Calculated properties

When LuScMo2C4 (P-3m1) is calculated with anisotropic Eliashberg theory in r²SCAN, the T_c (anisotropic Eliashberg, r2SCAN) is 35.1 K.